First-principles data

monoclinic Si2O3Br2 (C2); rev-vdW-DF2; unit cell volume: 334.9 Å³; number of formula units Z: 2